First-principles data

compound & symmetry & theory & wavelength of the reflectance dip [nm] & dip reflectivity R$_{dip}$ [%] \\
\hline
MgZr2Rh2 & Immm & r2SCAN & 510 & 46 \\